First-principles data

r²SCAN gives VPd<sub>4</sub>Pt<sub>4</sub> (space group I4/mmm) a field gradient Vzz (V) of -1.46 ×10²¹ V/m², a field gradient's asymmetry (V) of 0.00, a quadrupole coupling size (V) of 1.83 MHz, a highest NQR line (V) of 0.392 MHz, a field gradient Vzz (Pd) of 3.01 ×10²¹ V/m² and a field gradient's asymmetry (Pd) of 0.56.
r²SCAN gives Hf<sub>3</sub>Pd<sub>2</sub>Zn<sub>7</sub> (space group R-3m) a field gradient Vzz (Pd) of -0.24 ×10²¹ V/m², a field gradient's asymmetry (Pd) of 0.00, a quadrupole coupling size (Pd) of 3.75 MHz and a highest NQR line (Pd) of 1.13 MHz.